Calculated properties

Formula  Symmetry  Functional  Result
IrPb  P6₃/mmc  DFT-PBEsol  cell volume (4 atoms) 82.88 Å³
LaPdGa₂Si  Imm2  optB88-vdW  cell volume 195.8 Å³; number of atoms in the cell 10; volume per atom 19.58 Å³